DFT results

Q: What does DFT (r2SCAN) give for ordered Ta2.5Nb2.5Ru (P2/c, no. 13) (2/2 superlattice)?
A: The calculated band gap is 0.00 eV.